Simulation summary

At the HSE06 hybrid DFT level, the Zn_{In}-F_{i} associate in bixbyite In2O3 [Ia-3] (remark: Zn_In–F_i(+1) can rearrange into a lower defect; Zn_In–F_i can rearrange into a lower defect) shows a net spin moment (charge +1) of 3 μB.

According to HSE06 hybrid DFT, the La_{Zr}-Mg_{Hf} associate in ordered Hf0.5Zr0.5O2 [Pc] (an ordered alloy) (remark: the host may rearrange around La_Zr–Mg_Hf(0)) has a net spin moment (charge 0) of 1 μB.

At the HSE06 hybrid DFT level, the O_{As}-V_{As} associate in GaAs (remark: the host may rearrange around O_As–v_As(+2); O_As–v_As can rearrange into a lower defect) shows a net spin moment (charge +2) of 0 μB.

According to HSE06 hybrid DFT, the As_{Si}-Sn_{Ge} associate in zinc-blende Si0.5Ge0.5 (an ordered alloy) (remark: As_Si–Sn_Ge(+1) can rearrange into a lower defect) has a net spin moment (charge +1) of 0 μB.

At the HSE06 hybrid DFT level, the Mg_{Zn}-Zn_{i} associate in ZnO (remark: Mg_Zn–Zn_i(+2) has rearranged away from the named sites) shows a net spin moment (charge +2) of 0 μB.

According to HSE06 hybrid DFT, the Al_{Ga}-O_{i} associate in β-Ga2O3 (remark: the host may rearrange around Al_Ga–O_i(+2)) has a net spin moment (charge +2) of 2 μB.

At the HSE06 hybrid DFT level, the Au_{Si}-C_{i} associate in Si (remark: Au_Si–C_i(+1) can rearrange into a lower defect; Au_Si–C_i can rearrange into a lower defect) shows a net spin moment (charge +1) of 2 μB.

According to HSE06 hybrid DFT, the C_{O}-H_{i} associate in m-HfO2 (remark: C_O–H_i(+7) may not be converged) has a net spin moment (charge +7) of 0 μB.

According to HSE06 hybrid DFT, a vacancy of Al next to a vacancy of As in zinc-blende AlAs [F-43m] has a net spin moment (charge +1) of 1 μB, a net spin moment (charge 0) of 0 μB and a net spin moment (charge -2) of 0 μB.

According to HSE06 hybrid DFT, the N_{O}-Nb_{Zr} associate in monoclinic ZrO2 [P2_1/c] (remark: N_O–Nb_Zr(+5) may not be converged) has a net spin moment (charge +5) of 1 μB.

According to HSE06 hybrid DFT, a Cu_{i} center in alpha-Al2O3 [R-3c] has a net spin moment (charge +3) of 2 μB, a net spin moment (charge +2) of 1 μB and a net spin moment (charge +1) of 0 μB.

According to HSE06 hybrid DFT, Zr on Si's site next to a vacancy of Si in alpha-quartz SiO2 [P3221] (remark: Zr_Si–v_Si(-2) can rearrange into a lower defect; Zr_Si–v_Si(-2) may not be converged; Zr_Si–v_Si can rearrange into a lower defect) has a net spin moment (charge -2) of 0 μB.

According to HSE06 hybrid DFT, the Al_{Ga}-Al_{Ga} associate in GaN has a net spin moment (charge 0) of 0 μB.

According to HSE06 hybrid DFT, the Nb_{Ti}-V_{O} associate in rutile TiO2 (remark: sensitive to the host's soft mode; Nb_Ti–v_O(+3) may not be converged) has a net spin moment (charge +3) of 0 μB.

At the HSE06 hybrid DFT level, the Be_{In}-Cd_{In} associate in InP (remark: the host may rearrange around Be_In–Cd_In(0)) shows a net spin moment (charge 0) of 0 μB.

According to HSE06 hybrid DFT, the Be_{Al}-V_{Al} associate in AlN (remark: Be_Al–v_Al can rearrange into a lower defect) has a net spin moment (charge -3) of 1 μB.

According to HSE06 hybrid DFT, the O_{C}-O_{C} associate in diamond (C) has a net spin moment (charge +2) of 0 μB, a net spin moment (charge +1) of 1 μB, a net spin moment (charge -1) of 1 μB and a net spin moment (charge -2) of 0 μB.

At the HSE06 hybrid DFT level, the La_{Zr}-Y_{Zr} associate in ZrSiO4 [I4_1/amd] (remark: a lower state of La_Zr–Y_Zr(+1) may be missing) shows a net spin moment (charge +1) of 3 μB.

At the HSE06 hybrid DFT level, the Nb_{Sn}-Zn_{Sn} associate in cassiterite (SnO2) shows a net spin moment (charge +1) of 2 μB, a net spin moment (charge 0) of 1 μB and a net spin moment (charge -1) of 0 μB.

According to HSE06 hybrid DFT, the Ag_{Cd}-V_{Cd} associate in CdTe (remark: Ag_Cd–v_Cd can rearrange into a lower defect) has a net spin moment (charge 0) of 1 μB, a net spin moment (charge -1) of 0 μB and a net spin moment (charge -2) of 1 μB.

According to HSE06 hybrid DFT, the P_{C}-Sc_{Si} associate in 4H-SiC has a net spin moment (charge +1) of 1 μB and a net spin moment (charge 0) of 0 μB.

According to HSE06 hybrid DFT, the Be_{B}-Mg_{B} associate in h-BN [P6_3/mmc] (remark: the host may rearrange around Be_B–Mg_B(+1)) has a net spin moment (charge +1) of 1 μB.

According to HSE06 hybrid DFT, a vacancy of Cu next to a vacancy of Cu in Cu2O [Pn-3m] (remark: the host may rearrange around v_Cu–v_Cu(-1)) has a net spin moment (charge -1) of 1 μB.

According to HSE06 hybrid DFT, the O_{P}-S_{P} associate in GaP (remark: the host may rearrange around O_P–S_P(0)) has a net spin moment (charge 0) of 0 μB.